DFT-r2SCAN gives Rb2C2O5 (#2) a cell volume of 311.6 Å³, a number of formula units Z of 2 and a volume per atom of 17.31 Å³.

DFT (LDA) gives ordered Sn0.9Si0.1 (#160) a volume of the unit cell (hexagonal axes, 30 atoms) of 944.6 Å³.

DFT-r2SCAN gives Ge3C (#164) a volume of the conventional unit cell of 140.2 Å³ and a number of atoms in the cell of 8.

DFT-r2SCAN gives Ge5Se6 (#12) a unit cell volume (22 atoms) of 501.4 Å³.

r²SCAN+rVV10 predicts that AlZrTe (#164) has a unit cell volume (6 atoms) of 148.5 Å³.

DFT-r2SCAN gives Ti6CdSn (#25) a unit cell volume of 142.9 Å³ and a number of formula units Z of 1.

DFT-PBE predicts that CuBiO3 (#167) has a unit cell volume (hexagonal axes) of 410.5 Å³ and a number of atoms in the cell of 30.

DFT (LDA) gives BaSrAgAs (#216) a cell volume (16 atoms) of 445.7 Å³.

DFT-PBEsol predicts that inverse perovskite Sc3InC has a volume of the unit cell (Z = 1) of 91.47 Å³.

HSE12s gives Rh7Li (#225) a unit cell volume of 419.3 Å³ and a number of atoms in the cell of 32.

DFT-PBEsol gives La2Ag3Cu (#25) a volume of the unit cell (Z = 1) of 136.1 Å³.

OFR2 predicts that Mg7Tl (P-6m2) has a unit cell volume (8 atoms) of 176.6 Å³ and a volume per atom of 22.07 Å³.

PET-OMat-S (machine-learned potential) gives GaAl4N2Sb3 (#160) a conventional cell volume (hexagonal axes, 30 atoms) of 636.0 Å³.

DFT-r2SCAN predicts that ZrNiGe (Pnma) has a unit cell volume (12 atoms) of 186.5 Å³.

DFT-r2SCAN gives ZrPtNi3Pd (R3m) a conventional cell volume (hexagonal axes) of 244.2 Å³ and a number of atoms in the cell of 18.

DFT-PBEsol predicts that Nb4TaMo (P-3m1) has a volume of the conventional unit cell (Z = 1) of 102.6 Å³ and a volume per atom of 17.10 Å³.